First-principles data

| crystal | space group | method | result |
|---|---|---|---|
| LaNi<sub>4</sub>Ge<sub>2</sub> | R-3m, No. 166 | r2SCAN | energy above hull (E<sub>hull</sub>) 47 meV/atom; cohesive energy 4.79 eV per atom; electronic density of states at the Fermi level N(E<sub>F</sub>) 0.79 per eV per atom; unenhanced Sommerfeld coefficient γ 12.95 mJ/(mol K²); mass density 7.99 g/cm3 |
| TiPt<sub>2</sub>Zn<sub>3</sub> | C2/m, No. 12 | r2SCAN | energy above hull (E<sub>hull</sub>) 36 meV/atom; cohesive energy 4.03 eV per atom; electronic density of states at the Fermi level N(E<sub>F</sub>) 0.29 per eV per atom; unenhanced Sommerfeld coefficient γ 4.08 mJ/(mol K²); mass density 12.12 g/cm3; formation energy with SOC -0.611 eV per atom |